Q: What does DFT-r2SCAN give for Mn4P3 (C2/m)?
A: The volume of the unit cell (Z = 4) is 369.7 Å³.

Q: What does MACE-MPA-0 (machine-learned potential) give for MnV4W (#216)?
A: The volume of the unit cell (Z = 4) is 338.4 Å³ and the volume per atom is 14.10 Å³.

Task: estimate the SevenNet-l3i5 (machine-learned potential) result for Ti2PtNiGe2 (#160).
Answer: volume of the unit cell (hexagonal axes) 294.9 Å³, number of atoms in the cell 18 and volume per atom 16.38 Å³

Q: What does PBE+U give for Li2Ni2F7 (#46)?
A: The volume of the unit cell (Z = 4) is 524.5 Å³.

Task: estimate the N12 result for PtIrNi2Si2 (P3m1) (remark: doubtful: it relaxed to a cell whose proportions differ from the given one's by over 8%).
Answer: volume of the unit cell 75.89 Å³, number of formula units Z 1 and volume per atom 12.65 Å³

Task: estimate the DFT-r2SCAN result for Cd4SSe3 (#25).
Answer: volume of the unit cell 223.5 Å³, number of formula units Z 1 and volume per atom 27.94 Å³

Task: estimate the DFT-PBE result for TiNiCoAl (#99).
Answer: volume of the unit cell 51.09 Å³ and number of atoms in the cell 4

Q: What does r²SCAN+U give for Fe3Sb4O6F6 (R3m)?
A: The volume of the unit cell (hexagonal axes, Z = 3) is 855.6 Å³.